Computed values

Task: estimate the r²SCAN result for monoclinic Cu13NiO8 (Cm) (remark: the magnetic order is undecided).
Answer: total magnetic moment 2.96 μB/formula unit

Q: What does HSE06 give for spinel CdIn2Se4 (Fd-3m)?
A: The total magnetic moment is 0.00 μB/formula unit.

Q: What does PBEsol give for Nb5Pd4As4 (I4/m)?
A: The total magnetic moment is 0.00 μB/formula unit.

Q: What does r²SCAN give for BaWC2 (Pnma)?
A: The total magnetic moment is 0.00 μB/formula unit.

Q: What does HSE06+D3 give for trigonal Cu3Ge4Te2I7 (P3m1)?
A: The total magnetic moment is 0.00 μB/formula unit.

Task: estimate the r2SCAN+D4 result for monoclinic BiICl4 (C2/c).
Answer: total magnetic moment 0.00 μB/formula unit

Task: estimate the PBE result for CrZrO3 (Pnma) (remark: not the ground state).
Answer: total magnetic moment 4.0 μB/formula unit

Task: estimate the TPSS result for orthorhombic CoCu (Pmmn) (remark: another spin order may be lower).
Answer: total magnetic moment 1.53 μB/formula unit

Task: estimate the PBE result for orthorhombic V3Cr2C4 (Cmcm).
Answer: total magnetic moment 0.00 μB/formula unit

Q: What does r²SCAN give for tetragonal EuSb2O4I (P4/mmm) (remark: other calculations of this phase find no net moment)?
A: The total magnetic moment is 6.08 μB/formula unit.

Task: estimate the r2SCAN+U result for tetragonal CrTaO4 (P4_2/n) (remark: the magnetic order is undecided).
Answer: total magnetic moment 3.0 μB/formula unit

Q: What does r2SCAN+rVV10 give for monoclinic In2GeSe4 (C2/m)?
A: The total magnetic moment is 0.00 μB/formula unit.